Calculated properties

Task: estimate the r2SCAN+U result for SrMo3O6(PO4)2 in P21/m.
Answer: C$_{44}$ 13.5 GPa, C$_{55}$ 40.8 GPa, C$_{66}$ 6.9 GPa, C$_{15}$ -5.7 GPa, C$_{25}$ 2.2 GPa and C$_{35}$ -23.6 GPa

Task: estimate the r2SCAN+U result for orthorhombic IrCoO$_{4}$ in Cmmm.
Answer: Co atomic magnetic moment μ(Co) 2.47 Bohr magnetons and Ir atomic magnetic moment μ(Ir) -0.35 Bohr magnetons

Q: What does r2SCAN+rVV10 give for orthorhombic BiY$_{5}$Te$_{4}$ in Immm?
A: The interband contribution to ε$_{2}$ at 3 eV is 5.6 and the interband contribution to ε$_{2}$ at 5 eV is 9.5.

Task: estimate the r2SCAN+rVV10 with HSE06 band edges result for a tellurium vacancy defect in monoclinic ScYRb$_{2}$Te$_{4}$ in P2/m (defect on 2n (0.28, 0.5, 0.31), at its most favourable allowed chemical potentials) (remark: further charges may be stable).
Answer: formation energy at the VBM for charge state +2 -1.07 eV and formation energy at the VBM for charge state +1 -0.08 eV

Task: estimate the r2SCAN+rVV10 result for monoclinic Ta$_{2}$AlTe$_{4}$ in P2$_{1}$/c.
Answer: N(E$_{F}$) with SOC 0.41 per eV per atom

Q: What does vdW-DF2 give for tetragonal TlKH$_{2}$Br$_{4}$ in I422?
A: The E$_{f}$ is -1.05 eV per atom.

Task: estimate the DFT-HSE06 result for zinc-blende GaSb in F-43m.
Answer: calculated band gap 0.74 eV
As measured, it has a band gap of 0.68 eV (zinc-blende, direct).

Q: What does DFT-r2SCAN give for orthorhombic Pd$_{2}$Rh$_{2}$La$_{5}$ in Cmce?
A: The La 5d orbital occupancy per atom is 2.1, the centre of gravity of the occupied La 5d states with respect to the Fermi energy is -2.17 eV, the La 4f orbital occupancy per atom is 0.2, the centre of gravity of the occupied La 4f states with respect to the Fermi energy is -2.05 eV, the Rh 4d orbital occupancy per atom is 8.3 and the centre of gravity of the occupied Rh 4d states with respect to the Fermi energy is -2.50 eV.